DFT results

Mg6ZnMnO8 in P4/mmm by HSE06 hybrid DFT -> energy of formation -2.50 eV/atom
As2Se2S in C2/m by r2SCAN+rVV10 -> energy of formation -0.11 eV/atom
a-La0.37Ti0.32Zr0.31O1.815 by r2SCAN+rVV10 (remark: a learned potential made the glass) -> density 5.299 g/cm³, Young's modulus 98.107 GPa, mean coordination of the cations 6.349, mean bond length 2.225 Å, formation energy -3.625 eV/atom
ScPdGa (001) in Pnma, film thickness 3.7 Å by DFT-LDA -> density of states within about 0.2 eV of the Fermi level 1.264 states/eV per atom